Computed values

KMnP (P4/nmm) was studied in r2SCAN, where its conventional cell volume (6 atoms) equals 136.7 Å³.